formula & symmetry & functional & result \\
\hline
Al2GaYN4 & Pm & PBEsol & cell volume V (Z = 1) 99.01 Å³ \\
GeSi8C & R3m & PBEsol & cell volume V (hexagonal axes) 548.6 Å³; number of formula units Z 3 \\
Nb3Li2N4 & R-3m & r2SCAN & cell volume V (hexagonal axes) 268.4 Å³; number of formula units Z 3; volume per atom 9.940 Å³ \\
HgCd2MgSe4 & I-42m & r2SCAN & cell volume V 453.3 Å³; number of formula units Z 2 \\
Al2B3As3Sb2 & Imm2 & HISS & cell volume V (Z = 2) 375.8 Å³ \\
HgCd5Se4Te2 & P3m1 & r2SCAN & cell volume V (Z = 1) 373.2 Å³ \\
CaAuSb & P63/mmc & r2SCAN & cell volume V (6 atoms) 153.9 Å³; volume per atom 25.65 Å³ \\
LiAcSbH & P3m1 & MACE-MPA-0 (machine-learned potential) & cell volume V 84.39 Å³; number of formula units Z 1 \\
Y4ScGa3C4O4 & Pm & r2SCAN & cell volume V 225.2 Å³; number of atoms in the cell 16 \\
Zr2Hf2S5Se3 & Pm & r²SCAN+D3(BJ) & cell volume V 283.0 Å³; number of formula units Z 1 \\
ZrRb2Cl6 & P-3m1 & PBEsol & cell volume V 253.9 Å³; number of formula units Z 1 \\
As3Se2SCl3 & R3 & HSE06+D3(BJ) & cell volume V (hexagonal axes) 607.4 Å³; number of atoms in the cell 27 \\
OsFe2Rh11C6 & Cm & PBE & cell volume V 462.0 Å³; number of atoms in the cell 40; volume per atom 11.55 Å³ \\
Ge4SnC3 & P3m1 & PET-OMAD-S (machine-learned potential) & cell volume V 124.3 Å³; number of formula units Z 1; volume per atom 15.54 Å³ \\
PtGeSe & Pca21 & PBEsol & cell volume V 217.9 Å³; number of atoms in the cell 12 \\
In5As4Sb & R3m & PET-OMAD-S+D3(BJ) (machine-learned potential) & cell volume V (hexagonal axes) 855.7 Å³; number of formula units Z 3 \\